Within HSE06, the (110) surface of CdZn3Te4 (P-43m) (ending in CdZnTe2 over Te, from the bulk band edges) is found to have a surface electron affinity of 3.59 eV.
The (11-20) surface of RbKAg2Te2 (P-3m1) (11.8 Å film) was studied in HSE06, where its surface electron affinity equals 2.77 eV.
Within HSE06, a (001) slab of Sb₃AsSe₆ (P2₁/m) (Se-terminated, with Sb and Se beneath, from the bulk band edges) is found to have a surface electron affinity of 4.58 eV.
A (110) slab of Sc₃MoO₇ (C222₁) (O-terminated, with 2 O beneath, from the bulk band edges) was studied in HSE06, where its surface electron affinity equals 4.96 eV.
Within r²SCAN+U+rVV10, the (110) surface of FeCl2·2H2O (C2/m) (ending in H over ClO, from the bulk band edges) is found to have a surface electron affinity of 2.61 eV.
The (010) surface of YAsP4 (P21/m) (ending in P over P and P, from the bulk band edges) was studied in HSE06, where its surface electron affinity equals 5.12 eV.
A (121̄) slab of Ca₂MnVO₆ (P2₁/m) (terminated by 2 O, with O beneath, from the bulk band edges) was studied in r²SCAN+U, where its surface electron affinity equals 5.09 eV.
Within HSE06, a (100) slab of Ba₂CdBi₂ (Cmc2₁) (10.0 Å slab) is found to have a surface electron affinity of 3.02 eV.
The (010) surface of BaCr2(P2O7)2 (P-1) (ending in half a plane of Ba over O, from the bulk band edges) was studied in HSE06, where its surface electron affinity equals 2.16 eV.
Within HSE06, a (110) slab of AgAlGeO₄ (I4̄) (O-terminated, with AgAl beneath, from the bulk band edges) is found to have a surface electron affinity of 4.69 eV.
Within HSE06, a (311) slab of CaMo₂O₄ (Fd3̄m) (terminated by O (out of 3 O), with Mo beneath, from the bulk band edges) is found to have a surface electron affinity of 1.40 eV.
A (100) slab of CsCuBr₃ (cesium copper tribromide) (I4/mmm) (3.7 Å slab) was studied in r²SCAN, where its surface electron affinity equals 5.78 eV.
A (010) slab of alpha-bismuth niobate (terminated by half a layer of Bi, with O beneath, from the bulk band edges) was studied in HSE06, where its surface electron affinity equals 1.56 eV.
A (001) slab of InRhO₃ (Pnma) (terminated by 2 O, with O beneath, from the bulk band edges) was studied in r²SCAN, where its surface electron affinity equals 3.94 eV.
The (010) surface of MgCdTe2 (C2/m) (4.2 Å film) was studied in PBEsol, where its surface electron affinity equals 3.86 eV.
A (110) slab of LaBiAl₂O₆ (Imm2) (terminated by Bi₀.₅O₁.₅ (out of BiO₂), with Al beneath, from the bulk band edges) was studied in r²SCAN, where its surface electron affinity equals 2.86 eV.
Within HSE06, the (100) surface of LiTbO2 (Pnma) (ending in O over Li, from the bulk band edges) (remark: 4f levels left out) is found to have a surface electron affinity of 0.79 eV.
A (010) slab of Pb₄SnS₂Se₃ (Cm) (6.4 Å slab) was studied in TM, where its surface electron affinity equals 3.84 eV.
Within r²SCAN, a (001) slab of Sr₂BiGaO₆ (I4/m) (BiGaO₄-terminated, with Sr₂O₂ beneath, from the bulk band edges) is found to have a surface electron affinity of 5.26 eV.
Within AM05, a (100) slab of ScSeS (P1̄) (3.7 Å slab) is found to have a surface electron affinity of 4.29 eV.
Within r²SCAN, a (150) slab of ordered PbZr₀.₂Ti₀.₈O₃ (Cmm2) (Pb₅O₅-terminated, with ZrTi₄O₁₀ beneath, from the bulk band edges) is found to have a surface electron affinity of 2.55 eV.
Within HSE06, a (010) slab of Bi₄Ta₂O₁₁ (P1̄) (BiO-terminated, with O beneath, from the bulk band edges) is found to have a surface electron affinity of 2.14 eV.
Within HSE06, a (001) slab of MgGa₂V₃O₈ (C2/m) (terminated by half a layer of Mg, with Ga beneath, from the bulk band edges) is found to have a surface electron affinity of 2.80 eV.
Within HISS, the (100) surface of In3Al2P2As3 (Imm2) (8.2 Å film) is found to have a surface electron affinity of 3.80 eV.
Within r²SCAN+rVV10, the (10-14) surface of MgSe (R3m) (ending in Mg over Se, from the bulk band edges) is found to have a surface electron affinity of 3.47 eV.
Within rVV10, a 2D form of SnS₂ (tin disulfide) (R3̄m) (2 layers thick) is found to have a surface electron affinity of 5.58 eV. Experiment gives SnS2 (P-3m1) a surface electron affinity of 4.16 eV (single crystal, 300 K, slight surface contamination, possible band bending, XPS and IPES).
A (101̄4) slab of GeAs₂Se₄ (R3̄m) (terminated by half a layer of Ge, with Se beneath, from the bulk band edges) was studied in r²SCAN+rVV10, where its surface electron affinity equals 4.37 eV.
A (001) slab of ZnH₂Se₂O₈ (P2₁/c) (O-terminated, with H, O (out of SeO), Se (out of SeO), O and O beneath, from the bulk band edges) was studied in HSE06, where its surface electron affinity equals 4.37 eV.
Within r²SCAN, a (110) slab of NaIO₂F₂ (Cmcm) (F-terminated, with I, 2 O and F beneath, from the bulk band edges) is found to have a surface electron affinity of 3.11 eV.
Within HSE06, a (101) slab of melilite-type Na₂LiBe₂F₇ (terminated by F (out of 3 F), with Na, 2 F (out of 3 F) and Be beneath, from the bulk band edges) is found to have a surface electron affinity of 0.77 eV.
A (010) slab of BaTi₈O₁₆ (P1̄) (Ba-terminated, with 2 O beneath, from the bulk band edges) was studied in r²SCAN+U, where its surface electron affinity equals 1.82 eV.
A (111̄) slab of Bi₄Sb₂S₉ (C2/c) (terminated by half a layer of Bi₂S₂, with S beneath, from the bulk band edges) was studied in HSE06, where its surface electron affinity equals 3.59 eV.